First-principles data

- Mn5Co (Cmmm, no. 65): DFT-r2SCAN formation energy relative to the convex hull 58 meV per atom, cohesive energy (E_coh) 3.53 eV/atom, DOS(EF) 0.62 per eV per atom, unenhanced Sommerfeld coefficient γ 8.82 mJ/(mol K²), density ρ 6.79 g/cm3
- YPd2Zn (P63/mmc, no. 194): DFT-r2SCAN formation energy relative to the convex hull 0.0 meV per atom, cohesive energy (E_coh) 4.27 eV/atom, DOS(EF) 0.43 per eV per atom, unenhanced Sommerfeld coefficient γ 4.04 mJ/(mol K²), density ρ 8.24 g/cm3
- ZnInAlTe2Se2 (P1): r2SCAN+rVV10 heat capacity at constant volume (50 K) 68.6 J/(mol K), heat capacity at constant volume (100 K) 119.0 J/(mol K), heat capacity at constant volume (200 K) 154.7 J/(mol K), heat capacity at constant volume (298 K) 164.5 J/(mol K), heat capacity at constant volume (600 K) 172.2 J/(mol K), heat capacity at constant volume (1000 K) 173.6 J/(mol K)
- BaRu2Al9 (P6/mmm, no. 191): DFT-r2SCAN formation energy relative to the convex hull 36 meV per atom, cohesive energy (E_coh) 4.39 eV/atom, DOS(EF) 0.39 per eV per atom, unenhanced Sommerfeld coefficient γ 11.2 mJ/(mol K²), density ρ 4.17 g/cm3